Calculated properties

compound & space group & method & formation energy [eV/atom] \\
\hline
monoclinic ZrTi$_4$Ir & C2/m & r2SCAN & -0.38 \\